{"compound": "orthorhombic TaNbB3", "space_group": "Cmcm", "method": "r2SCAN", "energy above the convex hull [meV per atom]": 0.0, "cohesive energy of the solid [eV per atom]": 7.41, "total density of states (TDOS) at EF [per eV per atom]": 0.26, "Sommerfeld parameter γ from the bare DOS at EF [mJ/(mol K²)]": 3.10, "crystal density [g/cm^3]": 10.16, "E_form (SOC) [eV per atom]": -0.821}
{"compound": "ScMgZn2", "space_group": "Cmcm", "method": "r2SCAN", "energy above the convex hull [meV per atom]": 50, "cohesive energy of the solid [eV per atom]": 2.45, "total density of states (TDOS) at EF [per eV per atom]": 0.48, "Sommerfeld parameter γ from the bare DOS at EF [mJ/(mol K²)]": 4.48, "crystal density [g/cm^3]": 4.68}
{"compound": "rhombohedral Ir3Co4", "space_group": "R-3m", "method": "PBEsol+DMFT", "γ [mJ/(mol K²)]": 74.27}
{"compound": "rhombohedral CaFe12B6", "space_group": "R-3m", "method": "r2SCAN", "energy above the convex hull [meV per atom]": 92, "cohesive energy of the solid [eV per atom]": 5.15, "total density of states (TDOS) at EF [per eV per atom]": 0.51, "Sommerfeld parameter γ from the bare DOS at EF [mJ/(mol K²)]": 23.0, "crystal density [g/cm^3]": 6.43}
{"compound": "orthorhombic indium(I) tetrafluoroborate (InBF4)", "space_group": "Pnma", "method": "r2SCAN", "isochoric heat capacity CV at T = 50 K [J/(mol K)]": 57.6, "isochoric heat capacity CV at T = 100 K [J/(mol K)]": 73.8, "isochoric heat capacity CV at T = 200 K [J/(mol K)]": 94.2, "isochoric heat capacity CV at T = 298 K [J/(mol K)]": 109.8, "isochoric heat capacity CV at T = 600 K [J/(mol K)]": 133.8, "isochoric heat capacity CV at T = 1000 K [J/(mol K)]": 143.4}
{"compound": "MnPd6Zn", "space_group": "P4/mmm", "method": "r2SCAN", "energy above the convex hull [meV per atom]": 24, "cohesive energy of the solid [eV per atom]": 4.01, "total density of states (TDOS) at EF [per eV per atom]": 0.88, "Sommerfeld parameter γ from the bare DOS at EF [mJ/(mol K²)]": 16.48, "crystal density [g/cm^3]": 10.74}
{"compound": "hexagonal TaNiCu", "space_group": "P-6m2", "method": "PBEsol+DMFT", "γ [mJ/(mol K²)]": 5.601}
{"compound": "LaNi2AsN", "space_group": "Cmcm", "system": "+3% shear strain between [001] and [010]", "method": "PBEsol+DMFT", "γ [mJ/(mol K²)]": 10.680}
{"compound": "tetragonal ThScCBi", "space_group": "P4/nmm", "method": "r2SCAN", "energy above the convex hull [meV per atom]": 40, "cohesive energy of the solid [eV per atom]": 5.65, "total density of states (TDOS) at EF [per eV per atom]": 0.25, "Sommerfeld parameter γ from the bare DOS at EF [mJ/(mol K²)]": 2.40, "crystal density [g/cm^3]": 8.53, "E_form (SOC) [eV per atom]": -0.677}
{"compound": "Zr8Ni3Ag", "space_group": "P4/mmm", "method": "r2SCAN", "energy above the convex hull [meV per atom]": 47, "cohesive energy of the solid [eV per atom]": 5.40, "total density of states (TDOS) at EF [per eV per atom]": 0.61, "Sommerfeld parameter γ from the bare DOS at EF [mJ/(mol K²)]": 17.3, "crystal density [g/cm^3]": 7.31}
{"compound": "monoclinic Y3RhGa3", "space_group": "C2/m", "method": "r2SCAN", "energy above the convex hull [meV per atom]": 16, "cohesive energy of the solid [eV per atom]": 4.58, "total density of states (TDOS) at EF [per eV per atom]": 0.45, "Sommerfeld parameter γ from the bare DOS at EF [mJ/(mol K²)]": 7.49, "crystal density [g/cm^3]": 6.26}
{"compound": "cubic Zr3SnO8", "space_group": "P-43m", "method": "r2SCAN", "isochoric heat capacity CV at T = 50 K [J/(mol K)]": 28, "isochoric heat capacity CV at T = 100 K [J/(mol K)]": 86, "isochoric heat capacity CV at T = 200 K [J/(mol K)]": 176, "isochoric heat capacity CV at T = 298 K [J/(mol K)]": 226, "isochoric heat capacity CV at T = 600 K [J/(mol K)]": 276, "isochoric heat capacity CV at T = 1000 K [J/(mol K)]": 290}
{"compound": "TlSmW2O8", "space_group": "C2/c", "method": "r2SCAN", "50 K vibrational entropy [J/(mol K)]": 36, "100 K vibrational entropy [J/(mol K)]": 94, "200 K vibrational entropy [J/(mol K)]": 198, "298 K vibrational entropy [J/(mol K)]": 281, "600 K vibrational entropy [J/(mol K)]": 460, "1000 K vibrational entropy [J/(mol K)]": 605}
{"compound": "Ni4Pd4Cu5", "space_group": "I4/m", "method": "r2SCAN", "energy above the convex hull [meV per atom]": 65, "cohesive energy of the solid [eV per atom]": 4.21, "total density of states (TDOS) at EF [per eV per atom]": 0.70, "Sommerfeld parameter γ from the bare DOS at EF [mJ/(mol K²)]": 21.6, "crystal density [g/cm^3]": 10.12}
{"compound": "Co2NiZnN", "space_group": "P4/mmm", "method": "PBEsol+DMFT", "γ [mJ/(mol K²)]": 35.350}
{"compound": "tetragonal NiAg2Si", "space_group": "I4/mmm", "method": "PBEsol+DMFT", "γ [mJ/(mol K²)]": 4.820}
{"compound": "cubic MgS2", "space_group": "Pa-3", "method": "r2SCAN", "lowest optical phonon frequency at Γ (imaginary shown as negative) [cm-1]": 127.0, "average linear CTE at room temperature [ppm/°C]": 11.20, "Grüneisen parameter at room temperature": 1.185, "constant-pressure heat capacity at room temperature [J/(mol K)]": 66.18, "entropy at 298.15 K [J/(mol K)]": 72.18}
{"compound": "HfRh2P2", "space_group": "P-3m1", "method": "r2SCAN", "energy above the convex hull [meV per atom]": 50, "cohesive energy of the solid [eV per atom]": 5.86, "total density of states (TDOS) at EF [per eV per atom]": 0.40, "Sommerfeld parameter γ from the bare DOS at EF [mJ/(mol K²)]": 4.65, "crystal density [g/cm^3]": 9.55, "E_form (SOC) [eV per atom]": -1.053}
{"compound": "orthorhombic Ba3Ag2Al9", "space_group": "Immm", "method": "r2SCAN", "energy above the convex hull [meV per atom]": 116, "cohesive energy of the solid [eV per atom]": 3.33, "total density of states (TDOS) at EF [per eV per atom]": 0.29, "Sommerfeld parameter γ from the bare DOS at EF [mJ/(mol K²)]": 9.4, "crystal density [g/cm^3]": 4.38}
{"compound": "cubic SrLa7", "space_group": "Fm-3m", "method": "r2SCAN", "energy above the convex hull [meV per atom]": 77, "cohesive energy of the solid [eV per atom]": 3.59, "total density of states (TDOS) at EF [per eV per atom]": 1.33, "Sommerfeld parameter γ from the bare DOS at EF [mJ/(mol K²)]": 25.20, "crystal density [g/cm^3]": 5.67}
{"compound": "glassy Cu50Mo50 (at.%)", "method": "r2SCAN", "remark": "a learned potential made the glass; the alloy has partly unmixed; some cells are partly ordered", "vibrational entropy (300 K) [k_B per atom]": 4.08, "phonon zero-point energy [meV per atom]": 30.9}
{"compound": "orthorhombic BaAu2SiS4", "space_group": "I222", "method": "r²SCAN+rVV10", "50 K vibrational entropy [J/(mol K)]": 56.0, "100 K vibrational entropy [J/(mol K)]": 120.0, "200 K vibrational entropy [J/(mol K)]": 216.0, "298 K vibrational entropy [J/(mol K)]": 284.0, "600 K vibrational entropy [J/(mol K)]": 414.4, "1000 K vibrational entropy [J/(mol K)]": 514.4}
{"compound": "monoclinic Y8Bi3Sb3", "space_group": "C2", "method": "r²SCAN+rVV10", "energy above the convex hull [meV per atom]": 46, "cohesive energy of the solid [eV per atom]": 4.71, "total density of states (TDOS) at EF [per eV per atom]": 0.47, "Sommerfeld parameter γ from the bare DOS at EF [mJ/(mol K²)]": 15.7, "crystal density [g/cm^3]": 7.09, "E_form (SOC) [eV per atom]": -1.068}
{"compound": "monoclinic Ca2Ir2GaAl3", "space_group": "Cm", "method": "r2SCAN", "energy above the convex hull [meV per atom]": 48, "cohesive energy of the solid [eV per atom]": 4.75, "total density of states (TDOS) at EF [per eV per atom]": 0.44, "Sommerfeld parameter γ from the bare DOS at EF [mJ/(mol K²)]": 8.32, "crystal density [g/cm^3]": 6.41, "E_form (SOC) [eV per atom]": -0.733}
{"compound": "monoclinic PrZn3WN5", "space_group": "P2_1", "method": "PET-OMat, harmonic, on a structure that the potential relaxed and DFT didn't", "upper edge divided by lower edge of the lowest-frequency gap in the phonon spectrum computed with a machine-learning force field (1 without a gap)": 1.16, "ZPE (MLIP) [meV per atom]": 59.9, "vibrational entropy at 298 K by a learned potential [J/(mol K)]": 234}
{"compound": "tetragonal HfFe4Ge2", "space_group": "P4_2/mnm", "method": "r2SCAN", "energy above the convex hull [meV per atom]": 97, "cohesive energy of the solid [eV per atom]": 4.87, "total density of states (TDOS) at EF [per eV per atom]": 0.62, "Sommerfeld parameter γ from the bare DOS at EF [mJ/(mol K²)]": 10.22, "crystal density [g/cm^3]": 9.30, "E_form (SOC) [eV per atom]": -0.184}
{"compound": "La2Rh4InGe3", "space_group": "P-4m2", "method": "r2SCAN", "energy above the convex hull [meV per atom]": 34, "cohesive energy of the solid [eV per atom]": 5.24, "total density of states (TDOS) at EF [per eV per atom]": 0.66, "Sommerfeld parameter γ from the bare DOS at EF [mJ/(mol K²)]": 15.6, "crystal density [g/cm^3]": 8.80}
{"compound": "SbAsTeSe2", "space_group": "R3m", "method": "r²SCAN+rVV10", "isochoric heat capacity CV at T = 50 K [J/(mol K)]": 62.5, "isochoric heat capacity CV at T = 100 K [J/(mol K)]": 101.0, "isochoric heat capacity CV at T = 200 K [J/(mol K)]": 118.0, "isochoric heat capacity CV at T = 298 K [J/(mol K)]": 121.5, "isochoric heat capacity CV at T = 600 K [J/(mol K)]": 124.0, "isochoric heat capacity CV at T = 1000 K [J/(mol K)]": 124.5}
{"compound": "rhombohedral Zr3Cr2Mn7", "space_group": "R-3m", "method": "r2SCAN", "energy above the convex hull [meV per atom]": 101, "cohesive energy of the solid [eV per atom]": 3.91, "total density of states (TDOS) at EF [per eV per atom]": 0.73, "Sommerfeld parameter γ from the bare DOS at EF [mJ/(mol K²)]": 20.5, "crystal density [g/cm^3]": 6.56}
{"compound": "matlockite (PbClF)", "space_group": "P4/nmm", "method": "r²SCAN, harmonic, at constant volume", "CV(298 K) from r2SCAN harmonic phonons [J/(mol K)]": 71.4}
{"compound": "MnCu5Au6", "space_group": "P2/m", "method": "r2SCAN", "energy above the convex hull [meV per atom]": 19, "cohesive energy of the solid [eV per atom]": 3.70, "total density of states (TDOS) at EF [per eV per atom]": 0.30, "Sommerfeld parameter γ from the bare DOS at EF [mJ/(mol K²)]": 8.4, "crystal density [g/cm^3]": 14.49, "E_form (SOC) [eV per atom]": -0.108}
{"compound": "monoclinic Sr6Sb2N", "space_group": "P2_1/c", "method": "r²SCAN+rVV10", "energy above the convex hull [meV per atom]": 105, "cohesive energy of the solid [eV per atom]": 3.36, "total density of states (TDOS) at EF [per eV per atom]": 0.46, "Sommerfeld parameter γ from the bare DOS at EF [mJ/(mol K²)]": 9.81, "crystal density [g/cm^3]": 4.47, "E_form (SOC) [eV per atom]": -0.907}